Calculated properties

Crystal	Symmetry	Functional	Density of states within about 0.2 eV of the Fermi energy [states/eV per atom]
TaCu2Al	P63/mmc	PBEsol	0.271